Simulation summary

r²SCAN predicts that TlRhF4 (C2/c, monoclinic) has a formation energy of -1.90 eV per atom. PET-MAD-S 1.6 (machine-learned potential) gives WMo3 (P4/mmm, tetragonal) a formation energy of 0.00 eV per atom.